First-principles data

HSE06 predicts that Fe2Co3Pd (space group P4mm) (remark: doubtful: the cell isn't fully relaxed) has a cell volume per atom of 12.7 Å³/atom.

r2SCAN+rVV10 predicts that Sc2TeSe2 (space group Imm2) has a cell volume per atom of 25.7 Å³/atom.

r2SCAN+U gives VMo2O6 (space group P42/mnm) a cell volume per atom of 11.0 Å³/atom.

GFN1-xTB (tight binding) predicts that Co3Si (space group P63/mmc) (uniaxial [0001] strain of +2%) has a cell volume per atom of 10.6 Å³/atom.